When electrons in Bi3InTe6 in R3m is calculated with r2SCAN + spin-orbit coupling (remark: The undoped crystal's own electrons and holes change the coefficient by 10 μV/K or more up to 10¹⁹ per cm³ at 300 K, up to 10¹⁹ at 600 K and up to 10²⁰ at 900 K, and the second set's often at heavier doping and lower temperature too. Those values hang on the gap, and on giving electrons and holes the same relaxation time. r2SCAN usually makes a gap too narrow. HSE06 gives these bands a gap of 0.03 eV), the Seebeck coefficient S at T = 900 K and doping concentration 1e+19 cm⁻³ is -99 μV K⁻¹ and the Seebeck coefficient S at T = 900 K and doping concentration 1e+20 cm⁻³ is -146 μV K⁻¹.
We ran r²SCAN on MgPt₆Rh in P4/mmm and found that its n(Rh 4d) per atom summed over filled states is 8.2, its mean energy of the filled rhodium 4d states measured from the Fermi level is -2.68 eV, its n(Pt 5d) per atom summed over filled states is 9.0 and its mean energy of the filled platinum 5d states measured from the Fermi level is -3.47 eV.
When wurtzite magnesium selenide in P6₃mc (calculated at 300 K) is calculated with r2SCAN+rVV10, the κL along a is 22 W/mK, the LTC along the b-axis is 22 W/mK and the κL,c is 26 W/mK.
We ran r2SCAN+U on O₈Tl₂V₃ in P4bm (remark: the magnetic order is undecided) and found that its magnetization M is 0.1 μB/atom.
We ran r²SCAN on Ca₅Mg in Cmmm and found that its mean Bader atomic volume of calcium is 32.8 Å^3 and its mean Bader atomic volume of magnesium is 69.2 Å^3.
We ran r2SCAN+rVV10 on the (100) surface of α-CF4 in C2/c and found that its surface energy σ is 0.1 J/m^2.
When Co₄Si₃Zn in R3 is calculated with TM, the N(E) within ~0.4 eV of EF is 0.469 states/eV per atom, the spin polarisation near the Fermi level is -20.18 % and the largest single-site spin moment (m_max) is 0.602 Bohr magnetons.
When C₃O₈Si in C2 is calculated with HSE, the CBM effective mass is 0.73 mₑ.
We ran r²SCAN on B₂C₃Tb₂ in Cmmm and found that its L* is 74, its CIELAB a* (+ red, − green) is 0.00, its color parameter b* is 6 and its metric chroma C*ab is 6.
When Yb(CH₃ON)₂(HCO₂)₃ in C2 is calculated with r²SCAN, the magnetization M is 0.0 μB/atom.
We ran r2SCAN+rVV10 on tetragonal TaMoN(001) on a rhombohedral AlF₃(011̄2) substrate (remark: this method failed a lab check: work of separation) and found that its interface separation energy is 0.647 J/m^2.
We ran r²SCAN on B2 ruthenium monosilicide (calculated at 600 K) (remark: metallic, and in good metals electrons carry most of the heat; by r2SCAN, their part is 160 W/(m K) at 300 K; the lattice part leaves out scattering by electrons, so may be too high) and found that its phonon thermal conductivity is 9.4 W/mK, its isotopically pure κph is 9.8 W/mK, its lattice thermal conductivity κL for 100 nm grains is 8.3 W/mK, its phonon thermal diffusivity Dph is 2.9 mm²/s, its isochoric volumetric heat capacity is 3.24 MJ/(m³ K) and its heat-capacity-weighted anharmonic phonon linewidth as a percentage of frequency is 3.1.
We ran r2SCAN+U, scaled to measurement on O₈P₂ZnZr in I4̄m2 and found that its Mn²⁺ emission energy (r2SCAN+U) is 2.41 eV.
We ran r²SCAN on the (110) surface of Sr4Al6O12Se in I-43m (remark: may be polar) and found that its surface energy σ is 1.3 J/m^2.
We ran HSE on osmium(VII) oxide pentafluoride in Pna2₁ and found that its largest unsigned sphere-projected magnetic moment among osmium sites is 0.40 Bohr magnetons and its largest unsigned sphere-projected magnetic moment among oxygen sites is 0.12 Bohr magnetons.
We ran r²SCAN on BaRh₂Sn in Pmmn and found that its 400–700 nm absorption cross section per volume of a sphere in water in the small-particle limit is 18 μm²/μm³ and its 700–1350 nm absorption cross section per volume of a sphere in water in the small-particle limit is 5.4 μm²/μm³.
We ran r2SCAN+rVV10 on CTe₂Y₃ in C2/c and found that its reflectivity at 450 nm is 35 %, its reflectivity at 550 nm is 34 %, its reflectivity at 633 nm is 30 % and its reflectivity at 650 nm is 29 %.
When C₄Hf₂NbSc in P2/m is calculated with GGA-PBEsol, the N(E) within ~0.2 eV of EF is 0.162 states/eV per atom.
We ran HSE on Bi₂O₂Sr₅ in Ima2 and found that its E_form is -1.8 eV/atom.
We ran HSE on LiSnCl3 in R3c and found that its calculated band gap Eg is 4.6 eV.
When γ′-Co₃Nb is calculated with r²SCAN, the bare plasma frequency ωpl is 4.32 eV, the vF,rms is 3.57 ×10⁵ m/s, the product of resistivity and mean free path is 11.0 ×10⁻¹⁶ Ω m² and the current spin polarisation P is -38 %.
We ran r²SCAN on Ag₆In₅La₃ in Immm and found that its La-5d N(EF) per eV per La atom is 1.25, its La-4f N(EF) per eV per La atom is 0.12, its Ag-4d N(EF) per eV per Ag atom is 0.078, its In-5s N(EF) per eV per In atom is 0.056 and its In-5p N(EF) per eV per In atom is 0.71.
We ran r²SCAN on CuHg2AlS4 in I-42m and found that its lowest zone-center optical phonon frequency (negative if imaginary) is 41.67 cm-1.
When Ge₂NiTi in P4/nmm is calculated with r²SCAN, the unscreened free-electron (Drude) plasma energy is 3.84 eV, the lowest unscreened intraband plasma energy over electric-field directions is 3.29 eV, the first (lowest) plasmon energy is 18.25 eV, the solar absorptance of an opaque sample is 41 %, the visible light transmittance of a 10 nm film is 17 % and the hyperbolic bandwidth is 0.00 eV.